DFT results

At the DFT-HSE06 level, a Zn atom occupying a Ga lattice site neighboring a Si atom occupying a Ga lattice site (Zn_Ga–Si_Ga) in gallium arsenide GaAs shows a binding energy for Fermi level at the valence band maximum (positive means attraction) of 0.31 eV, a binding energy for Fermi level in the middle of the gap (positive means attraction) of 0.31 eV, a binding energy for Fermi level at the conduction band minimum (positive means attraction) of 0.31 eV and a binding energy for neutral defects (positive means attraction) of 1.66 eV.
At the DFT-r2SCAN level, the titanium germanide TiGe (Pnma, no. 62) shows an average energy of a set of vacancies of 1.69 eV.
At the r2SCAN+rVV10 level, the barium copper indium nitride Ba8Cu3In4N5 (Immm, no. 71) shows a partial DOS of Ba 5d states at EF per eV and Ba atom of 0.22, a partial DOS of Cu 3d states at EF per eV and Cu atom of 0.038, a partial DOS of In 5s states at EF per eV and In atom of 0.032, a partial DOS of In 5p states at EF per eV and In atom of 0.50 and a partial DOS of N 2p states at EF per eV and N atom of 0.060.
According to HSE06+SOC, CuNbO3 (P21/c) has a S_undoped(900 K) of -738 μV K⁻¹.
At the TM level, the Cu-Au-Ni-Sn compound CuAuNiSn2 (P3m1, no. 156) shows a formation energy per atom of -0.20 eV per atom.
According to DFT-HSE06, the Ti-Au-Al compound Ti3AuAl2 (P4/mmm, no. 123) (using the Ti3CuAl2 cell parameters) has an electronic DOS in a window of about ±0.2 eV centered on the Fermi energy of 0.638 states/eV per atom.
According to DFT-r2SCAN, ScNaGe2O6 (C2/c, no. 15) has an elastic stiffness constant C11 of 152 GPa, an elastic stiffness constant C12 of 60.4 GPa, an elastic stiffness constant C13 of 41.9 GPa, an elastic stiffness constant C22 of 133 GPa, an elastic stiffness constant C23 of 47.8 GPa and an elastic stiffness constant C33 of 201 GPa.
According to r2SCAN+rVV10, La3AsNS (P21/m, no. 11) has a mean imaginary dielectric constant ε₂ due to interband transitions at wavelengths of 800 to 2500 nm of 5.9.